Computed values

[r2SCAN+rVV10 with HSE06 band edges] ilmenite-type TiSnO3 (space group R-3), Ti on Sn's site (remark: further charges may be stable): unpaired electrons (charge +2) = 0.00, unpaired electrons (charge +1) = 1
[r2SCAN with HSE06 band edges] Ag1 Ni1 S3 Sb1 (space group P2₁2₁2₁, #19), nickel antisite on the antimony site: unpaired electrons (charge 0) = 1, unpaired electrons (charge -1) = 0.00
[r2SCAN with HSE06 band edges] takedaite (tricalcium borate), boron-site vacancy: unpaired electrons (charge +2) = 1, unpaired electrons (charge +1) = 0.00, unpaired electrons (charge 0) = 1, unpaired electrons (charge -1) = 0.00, unpaired electrons (charge -2) = 1, unpaired electrons (charge -3) = 0.00
[r2SCAN with HSE06 band edges] beryllium telluride (space group F-43m, #216), gallium-on-beryllium substitution: unpaired electrons (charge +1) = 0.00, unpaired electrons (charge 0) = 1, unpaired electrons (charge -1) = 0.00
[r2SCAN with HSE06 band edges] hafnium zirconate (space group Cmmm, #65), oxygen-site vacancy, Wyckoff 4j, x = 0, y = 0.19, z = 0.5 (remark: further charges may be stable): unpaired electrons (charge +2) = 0.00, unpaired electrons (charge +1) = 1, unpaired electrons (charge 0) = 0.00
[r2SCAN+rVV10 with HSE06 band edges] Rb3Pr3P4S16 (space group P-1), interstitial S: unpaired electrons (charge +2) = 0.00, unpaired electrons (charge +1) = 1, unpaired electrons (charge 0) = 0.00, unpaired electrons (charge -2) = 0.00
[r2SCAN with HSE06 band edges] β-tricalcium dinitride, carbon-on-nitrogen substitution: unpaired electrons (charge +3) = 0.00, unpaired electrons (charge +2) = 1, unpaired electrons (charge 0) = 1, unpaired electrons (charge -1) = 0.00
[r2SCAN with HSE06 band edges] BaSi2P2 (space group P42mc), C on P's site: unpaired electrons (charge 0) = 1, unpaired electrons (charge -1) = 0.00